Calculated properties

## CdCl2-type nickel(IV) oxide, two-dimensional structure, 3 layers thick
rVV10 results
energy of cleavage: 0.5 J/m^2

## monoclinic Ta5S8 in C2/m, #12, two-dimensional structure, 2 layers thick
r2SCAN+D3(BJ) results
energy of cleavage: 0.5 J/m^2